Computed values

- KNa2P9 (P1), element: P: r2SCAN, harmonic, at constant volume C_V(298 K) from r2SCAN harmonic phonons 262 J/(mol K)
- ZnGa4 (Fmmm): r²SCAN E_hull 148 meV/atom, crystal binding energy relative to isolated atoms 2.42 eV/atom, electronic density of states at the Fermi level N(E_F) 0.37 per eV per atom, γ_bare 4.30 mJ/(mol K²), density ρ 6.52 g/cm3
- HgCd2 (I4/mmm): r²SCAN E_hull 0.0 meV/atom, crystal binding energy relative to isolated atoms 0.87 eV/atom, electronic density of states at the Fermi level N(E_F) 0.28 per eV per atom, γ_bare 2.01 mJ/(mol K²), density ρ 10.32 g/cm3, formation energy E_f calculated with spin–orbit coupling (SOC) -0.023 eV/atom
- NaLi4F5 (R-3m): r2SCAN, quasi-harmonic to first order, at constant pressure, with the electrons' part, if any heat capacity at constant pressure at 300 K (r2SCAN) 223 J/(mol K)
- TaNi3 (Pm-3m): PBEsol+DMFT Sommerfeld coefficient γ 31.800 mJ/(mol K²)
- PaRu2Au (P4/mmm): r²SCAN E_hull 0.0 meV/atom, crystal binding energy relative to isolated atoms 6.06 eV/atom, electronic density of states at the Fermi level N(E_F) 0.73 per eV per atom, γ_bare 6.92 mJ/(mol K²), density ρ 15.27 g/cm3, formation energy E_f calculated with spin–orbit coupling (SOC) -0.504 eV/atom
- Hf2NbRu5B2 (P4/mbm): r²SCAN E_hull 0.0 meV/atom, crystal binding energy relative to isolated atoms 7.01 eV/atom, electronic density of states at the Fermi level N(E_F) 0.29 per eV per atom, γ_bare 6.8 mJ/(mol K²), density ρ 11.88 g/cm3, formation energy E_f calculated with spin–orbit coupling (SOC) -0.714 eV/atom
- MgCl2·2H2O (C2/m): r2SCAN+rVV10 isochoric heat capacity C_V at T = 50 K 29.7 J/(mol K), isochoric heat capacity C_V at T = 100 K 72.0 J/(mol K), isochoric heat capacity C_V at T = 200 K 120.6 J/(mol K), isochoric heat capacity C_V at T = 298 K 144.0 J/(mol K), isochoric heat capacity C_V at T = 600 K 171.0 J/(mol K), isochoric heat capacity C_V at T = 1000 K 187.2 J/(mol K) [experiment: heat capacity = 158.5 J/(mol K) for MgCl2(H2O)2 (295 K)]
- CaCu4Al8 (I4/mmm): r²SCAN isochoric heat capacity C_V at T = 50 K 49 J/(mol K), isochoric heat capacity C_V at T = 100 K 157 J/(mol K), isochoric heat capacity C_V at T = 200 K 260 J/(mol K), isochoric heat capacity C_V at T = 298 K 292 J/(mol K), isochoric heat capacity C_V at T = 600 K 316 J/(mol K), isochoric heat capacity C_V at T = 1000 K 321 J/(mol K)
- Ba2Pt3AuGe4 (P-4m2): r²SCAN E_hull 42 meV/atom, crystal binding energy relative to isolated atoms 4.74 eV/atom, electronic density of states at the Fermi level N(E_F) 0.49 per eV per atom, γ_bare 11.5 mJ/(mol K²), density ρ 10.52 g/cm3, formation energy E_f calculated with spin–orbit coupling (SOC) -0.721 eV/atom
- YCo2B6 (Immm): r2SCAN+DMFT at 600 K with a fixed double counting smaller of the magnetic-ion shares of the valence and conduction band edge states in DMFT, taken as 0 when no gap exists or a wide band sets it 0.00 %, electronic heat capacity coefficient by DMFT 6.03 mJ/(mol K²)
- In3O4 (Fd-3m): r²SCAN E_hull 117 meV/atom, crystal binding energy relative to isolated atoms 4.30 eV/atom, electronic density of states at the Fermi level N(E_F) 0.19 per eV per atom, γ_bare 3.08 mJ/(mol K²), density ρ 6.82 g/cm3